| Compound | Space group | Theory | Result |
|---|---|---|---|
| TiBrCl | No. 129 | PBE | unit cell volume 135.5 Å³; number of formula units Z 2 |
| ScTi₂VO₆ | No. 146 | r2SCAN | volume of the conventional unit cell (hexagonal axes) 323.7 Å³; number of formula units Z 3 |
| LaHS₂ | No. 11 | PBEsol | unit cell volume (8 atoms) 170.9 Å³ |
| ZrAl₂Si₂ | No. 164 | LAK | cell volume V (5 atoms) 91.67 Å³ |
| CdIn₂GeO₆ | No. 146 | PBE+D3 | volume of the unit cell (hexagonal axes) 374.7 Å³; number of formula units Z 3 |
| mercury(II) selenide (HgSe) | No. 136 | r²SCAN+rVV10 | conventional cell volume (8 atoms) 244.2 Å³ |
| YPt2 | Fd-3m | PBEsol | volume of the unit cell (Z = 8) 438.2 Å³ |
| thortveitite-type magnesium diarsenate | No. 12 | r²SCAN+rVV10 | unit cell volume (22 atoms) 257.4 Å³ |
| W₂HfSi₂C₅ | No. 156 | HSE12 | unit cell volume 123.3 Å³; number of atoms in the cell 10 |
| Y₄MoAl₃ | No. 139 | PET-OMat-S (machine-learned potential) | unit-cell volume (Z = 2) 370.6 Å³ |
| PdGa | P213 | PET-OMATPES (a learned potential that was trained on r²SCAN), at its own relaxed structure and not DFT's | volume of the conventional unit cell 118.2 Å³; number of formula units Z 4; volume per atom 14.77 Å³ |
| Pb₆S₅Se | No. 12 | PET-OMat-S (machine-learned potential) | volume of the conventional unit cell (Z = 2) 661.3 Å³ |